Computed values

[DFT-r2SCAN] In40O60 glass (at.%), Ni-for-In substitution, average over sites (remark: the same calculation in HSE06 failed its lab check; a learned potential made the glass): (+1/0) defect level above the top of the valence band = 0.59 eV, (0/−1) defect level above the top of the valence band = 1.19 eV
[DFT-HSE06] orthorhombic Cu2GeSe3, Br-for-Se substitution (next to 2 Cu and 2 Ge), substituted fraction x = 1/15 (remark: doubtful: a missing or small moment may come from starting with too little spin, or none): N(E) within ~0.4 eV of EF = 0.105 states/eV per atom
[DFT-r2SCAN] PbVTeO6 (P-31c): mean V spin moment together with the spin it induces in its surroundings = 1 Bohr magnetons
[DFT-r2SCAN] K2 O5 Ti2 (C2/m): elastic constant C11 = 116 GPa, elastic constant C12 = 83.1 GPa, elastic constant C13 = 32.6 GPa, elastic constant C22 = 148 GPa, elastic constant C23 = 50.8 GPa, elastic constant C33 = 80.2 GPa
[r2SCAN+rVV10 and r2SCAN] Bi2 S1 Se2 (R3m) (remark: signs depend on the cell's orientation): e15 coefficient = -0.21 C/m², e22 coefficient = 0.17 C/m², e31 coefficient = -0.12 C/m², e33 coefficient = -0.21 C/m²
[DFT-PBEsol] Mg2 O4 Ti1 (Imma), at the lattice parameters of Mg2SiO4: calculated E_gap = 3.6 eV
[r2SCAN + spin-orbit coupling] As1 Ho1 O4 (I41/amd), conduction electrons: peak thermoelectric power factor per relaxation time at room temperature = 2.8 ×10¹⁰ W/(m K² s), peak thermoelectric power factor per relaxation time at 600 K = 7.6 ×10¹⁰ W/(m K² s), peak thermoelectric power factor per relaxation time at 900 K = 14 ×10¹⁰ W/(m K² s)
[r2SCAN+rVV10] (02-21)-oriented Mn4 Nb1 Zr1 surface (R3m): γ_surf = 2.3 J m⁻²
[DFT-HSE06] wurtzite AlN (P63mc), Li on Al's site next to Ti on Al's site (remark: another spin is within 0.1 eV): defect magnetic moment μ in the q = +1 state = 2 Bohr magnetons
[DFT-r2SCAN] Ag1 Mg2 Pd3 (P-3m1): volume-normalized absorption cross section of a small nanosphere in water (400–700 nm) = 25 μm²/μm³, volume-normalized absorption cross section of a small nanosphere in water (700–1350 nm) = 4.8 μm²/μm³
[DFT-HSE06] H10 Mg3 Rb4 (I4/mmm): calculated E_gap = 3.8 eV
[DFT-HSE06] Ni3Sn-type Ni3In, -0.8% axial strain in the [0001] direction (remark: doubtful): V/N = 13 A^3/atom
[DFT-r2SCAN] Cr1 Fe1 Ge1 V1 (F-43m): unscreened Drude plasma energy = 2.73 eV, lowest volume plasmon energy Ep = 9.14 eV, solar absorptance αs (opaque) = 45 %, VLT (10 nm film) = 10 %, mean imaginary dielectric constant ε₂ due to interband transitions at wavelengths of 800 to 2500 nm = 21
[DFT-r2SCAN] Pd4 Sb1 Sn3 Sr2 (P-4m2): imaginary part of the dielectric constant due to interband transitions at 3 eV = 5.7, imaginary part of the dielectric constant due to interband transitions at 5 eV = 7.1
[DFT-r2SCAN] Y2ScPtGa3Ge2 (Amm2): unscreened Drude plasma energy = 3.35 eV, minimum unscreened plasma energy over polarizations = 3.11 eV, lowest volume plasmon energy Ep = 15.11 eV, solar absorptance αs (opaque) = 47 %, VLT (10 nm film) = 21 %, spectral width of the hyperbolic regime = 0.00 eV
[DFT-r2SCAN] Li4HF3 (Pm-3m), +0.75% shear strain between [110] and [001]: static k value = 9
[r2SCAN+rVV10] C14H10MnN6Ni (C2/m): rate of change of the band gap with pressure = -76.3 meV/GPa, calculated band gap volume deformation potential = 0.94 eV, calculated dE_g^dir/d ln V = 1.03 eV, log-log slope of magnetic moment versus volume = -0.08, modulus of hydrostatic compression = 12.4 GPa
[r2SCAN0] Pb1 S1 (P63mc), under biaxial strain of +2% in the (0001) plane: calculated E_gap = 1.5 eV; vs measured: unstrained Pb1 S1 (phase not stated): band gap 0.41 eV (bulk value)
[DFT-r2SCAN] SmRuAsO (P4/nmm): As 4p orbital occupancy per atom = 3.5, barycentre of the filled part of the As 4p band referenced to the Fermi energy = -3.97 eV, O 2p orbital occupancy per atom = 4.8, barycentre of the filled part of the O 2p band referenced to the Fermi energy = -4.23 eV
[DFT-r2SCAN] SrCa6O(PO4)4 (R-3m): density ρ = 3.36 g/cc, energy relative to competing phases = -4 meV atom⁻¹, cohesive energy of the solid = 5.86 eV/atom
[DFT-r2SCAN] Au3 Ca1 Ga3 (P21/m): calculated E_gap = 0.0 eV
[r2SCAN+rVV10] MoN (10-10) on hexagonal CuAlO2 (10-10) (remark: this method failed a lab check: work of separation): interfacial work of separation = 1.99 J m⁻²
[DFT-r2SCAN] NaAl(CO3)(OH)2 (Imma): compression modulus = 61 GPa
[r2SCAN+rVV10] ordered In0.25Ga0.75P0.25Sb0.75 (Pmm2): calculated E_gap = 0.2 eV
[DFT-r2SCAN] Ru1 Se4 W2 (P-1): elastic constant C45 = 0.3 GPa, elastic constant C46 = 0.0 GPa, elastic constant C56 = -0.5 GPa
[PBE0] monoclinic Na3AlF6: static k value = 7; vs measured: static permittivity 6 (bulk value)
[r2SCAN, for the best-conducting or the mean polarisation] Ir3Te2Se6 (R-3) (remark: above a zero of ε1 at 0.62 eV that is too damped to count): Epl of the lowest plasmon mode (best-conducting or average polarization) = 21.50 eV
[DFT-r2SCAN] Nd2V2O4(SeO3)4·H2O (C2/c) (remark: 4f levels left out): calculated E_gap = 2.2 eV
[HSE06 + spin-orbit coupling] Bi4MgO8 (P-1): undoped Seebeck coefficient along the best-conducting direction at 900 K = -791 μV/K, undoped Seebeck coefficient along the second-best conducting direction at 900 K = -448 μV/K, Seebeck coefficient S of the undoped material at 900 K along the principal axis of lowest conductivity = 612 μV/K
[DFT-r2SCAN] Rh (R-3m): NN Rh–Rh separation = 2.68 Å
[DFT-r2SCAN] Ca2 Ga1 P3 Pt7 (I-4m2): intraband plasma frequency = 2.37 eV, root-mean-square Fermi velocity = 3.34 ×10⁵ m/s, ρλ = 31.6 ×10⁻¹⁶ Ω m², min. plasma freq. = 0.82 eV, maximum plasma frequency = 2.84 eV, ρλ along the most favorable axis = 22.2 ×10⁻¹⁶ Ω m²
[B3PW91] Al1 B1 Ga2 P4 (P-42m): calculated lowest direct bandgap = 2.337 eV